ZrTa5 [Cmmm] by r²SCAN → DOS at the Fermi level (SOC included) 1.40 per eV per atom, atomisation energy per atom including spin-orbit effects 7.10 eV/atom
Sr3Ca2Sb3 [P63/mcm] by r2SCAN+rVV10 → DOS at the Fermi level (SOC included) 0.016 per eV per atom